DFT results

Within r²SCAN, B2 Fe1 V2 (space group Immm) is found to have an absorption of a small sphere in water (400 to 700 nm) of 12 μm²/μm³ and an absorption of a small sphere in water (700 to 1350 nm) of 4.4 μm²/μm³.
Am1 Na1 O2 (space group I4$_1$/amd) was studied in r²SCAN, where its unscreened plasma energy of free electrons equals 1.96 eV, its least unscreened plasma energy over polarisations equals 1.09 eV, its lowest plasmon equals 1.53 eV, its width of clear window above plasmon equals 1.76 eV, its sunlight absorbed by an opaque piece equals 77 % and its daylight through a 10 nm film equals 96 %.
Within WC, As1 N1 Y2 (space group P4/mmm) (under an applied pressure of 10 GPa) is found to have a lowest optical phonon at the zone centre (negative if imaginary) of -136.5 cm⁻¹.
S1 Sc4 Se2 Zn1 (space group P2/m) was studied in r²SCAN, where its resistivity times mean free path along worst axis equals 33.1 ×10⁻¹⁶ Ω m².